DFT results

## InGa4N5 in R3m
GFN1-xTB (tight binding) results
lowest Γ-point phonon frequency excluding acoustic modes (imaginary reported as negative): 52.92 cm⁻¹

## BaCa3Ge8 in R32, -4.5% uniaxial strain along [0001]
PET-MAD-S 1.6 (machine-learned potential) results
lowest Γ-point phonon frequency excluding acoustic modes (imaginary reported as negative): -56.69 cm⁻¹

## InGa2Al3P6 in P-4m2, at 1.5 GPa
DFT (PBEsol) results
lowest Γ-point phonon frequency excluding acoustic modes (imaginary reported as negative): 59.24 cm⁻¹
lattice thermal conductivity (κ_xx + κ_yy + κ_zz)/3 at 300 K: 28.55 W/mK
lattice thermal conductivity perpendicular to the c axis at 300 K: 33.52 W/mK
κ_L,c(300 K): 18.61 W/mK
mean κ_lat of the monoisotopic crystal at T = 300 K: 28.88 W/mK

## MgHgTe2 in P3m1
hybrid DFT (HSE06) results
lowest Γ-point phonon frequency excluding acoustic modes (imaginary reported as negative): 20.97 cm⁻¹

## Be2CdZn2S5 in R3m, +1% biaxial strain in the (11-20) plane
DFT (PBEsol) results
lowest Γ-point phonon frequency excluding acoustic modes (imaginary reported as negative): 43.33 cm⁻¹

## CaCdAsH in P63mc, +0.5% uniaxial strain along [11-20]
DFT (PBEsol) results
lowest Γ-point phonon frequency excluding acoustic modes (imaginary reported as negative): 60.22 cm⁻¹

## BaCaAu2Ag2 in P-3m1
DFT (PBEsol) results
lowest Γ-point phonon frequency excluding acoustic modes (imaginary reported as negative): 49.76 cm⁻¹

## Ba6Cr3O14 in P3
SevenNet-l3i5 (machine-learned potential) results
lowest Γ-point phonon frequency excluding acoustic modes (imaginary reported as negative): -194.0 cm⁻¹

## CaNi2Si2N in I4/mmm
DFT (r2SCAN) results
lowest Γ-point phonon frequency excluding acoustic modes (imaginary reported as negative): 148.1 cm⁻¹

## Rb2Li2ZnCdSe4 in C222, on the lattice of Rb2Li2MgZnSe4
DFT (PBEsol) results
lowest Γ-point phonon frequency excluding acoustic modes (imaginary reported as negative): 53.91 cm⁻¹
direction-averaged optical dielectric constant: 5.321
n_avg (long-wavelength limit, mean over directions): 2.307

## CdSiN2 in I-42d
hybrid DFT (HSE06) results
lowest Γ-point phonon frequency excluding acoustic modes (imaginary reported as negative): 130.3 cm⁻¹

## InGa3As4 in Pmm2, -0.5% biaxial strain in the (010) plane
hybrid DFT (HSE06) results
lowest Γ-point phonon frequency excluding acoustic modes (imaginary reported as negative): 59.90 cm⁻¹